When K2IrCl5·H2O (Pnma) is calculated with HSE06 hybrid DFT, the calculated electronic band gap is 3.42 eV.
When C4H10CuN2O4 (C2/m) is calculated with HSE06 hybrid DFT, the calculated electronic band gap is 4.13 eV.